| Crystal | Space group | Theory | Real permittivity ε′ at 633 nm | Imaginary part of the dielectric function at 633 nm |
|---|---|---|---|---|
| IrSn2 | Fm-3m | r2SCAN meta-GGA | -2.5 | 11 |
| ZrRuZn11 | C2/m, #12 | r2SCAN meta-GGA | -1.9 | 22 |
| TaNb2Rh | P42/mmc, #131 | r2SCAN meta-GGA | -4.4 | 38 |
| SrRh2Sn | P63/mmc, #194 | r2SCAN meta-GGA | -3.3 | 11 |
| Tm3Os | Pnma, #62 | r2SCAN meta-GGA | 3.8 | 20 |
| Y2HfAs3 | P-3m1 | r2SCAN meta-GGA | 7.6 | 6.5 |
| Bi2Sn2Te5 | P-3m1, #164 | r2SCAN+rVV10 | 7.3 | 37 |
| Ni7Sn | Fm-3m, #225 | r2SCAN meta-GGA | -8.1 | 19 |